Simulation summary

According to EAM (force field), L12 TiPt$_3$ (+1% uniaxial strain along [111]) has a lowest optical phonon at the zone centre (negative if imaginary) of 89.50 cm⁻¹.